First-principles data

r²SCAN+rVV10 shifted to the HSE06 gap gives NaI·2H2O (No. 2) a long-wavelength refractive index of 1.64, an electronic part of the relative permittivity (εel) of 2.70, a refractive index at 589 nm of 1.67, a zero-frequency electronic birefringence Δn(0) of 0.028, a Δn(589 nm) of 0.031 and an Abbe number (νd) of 31.

r²SCAN+rVV10 gives Cu2SnO5 (No. 14) a net magnetic moment μ of 0.0 μB per atom.

r2SCAN predicts that Sc2Tl (No. 194) has an average Bader charge of Sc of 1.24 e and an average Bader charge of Tl of -2.48 e.

r²SCAN+rVV10 predicts that PrCd(110) (Pm-3m) on top of TiAl(110) (P4/mmm) has a work of separation W_sep of 2.07 J/m², a minimum distance across the interface d_min of 2.70 Å and a contact potential of -0.74 eV.

r2SCAN predicts that ScNiPdAl (No. 216) has a bulk modulus K of 143 GPa.

r2SCAN gives RbGa3O5(100) (No. 51) a surface formation energy of 1.2 J/m².

a dielectric-dependent hybrid + spin-orbit coupling gives the β-Ga1.5In0.5O3/β-In0.5Al0.5GaO3 heterojunction, (001) orientation, at the in-plane lattice constant of β-In0.25Ga1.75O3 a barrier height for electrons going from β-Ga1.5In0.5O3 to β-In0.5Al0.5GaO3 of 0.277 eV, a calculated Eg(β-Ga1.5In0.5O3) of 4.56 eV and a calculated Eg(β-In0.5Al0.5GaO3) of 4.72 eV.

r2SCAN gives SrRh4As3 (No. 123) an average atomic basin volume of strontium from Bader analysis of 18.7 Å3, an average atomic basin volume of rhodium from Bader analysis of 17.5 Å3 and an average atomic basin volume of arsenic from Bader analysis of 18.8 Å3.

r²SCAN+rVV10 predicts that C12H8N4O9 (No. 2) has a volume of 10 Å³/atom.

r²SCAN+U+rVV10 gives VF4 (P21/c) a valence band DOS mass of 22 m0, a VB effective density of states at 300 K of 2.7e+21 per cm³ and a spacing between the uppermost valence band and the next one of like spin of 2.17 eV.

HSE06 gives NbMo (No. 65) a near-Fermi-level density of states (DOS, window half-width ≈ 0.2 eV) of 0.528 states/eV per atom and an avg. Fermi velocity vF of 8.753 10⁵ m/s.

PBEsol + spin-orbit coupling gives Sc4PdPt2Zn (No. 166) a plasma frequency of 3.9 eV, an rms electron speed at EF of 0.42 ×10⁶ m/s, an electronic density of states N(EF) for both spin directions of 0.59 per eV per atom, an Eliashberg coupling constant λ of 0.54, an electron-phonon coupling parameter for transport of 0.56 and a phonon energy at 50% of the integrated transport EPC strength λtr of 6.6 meV.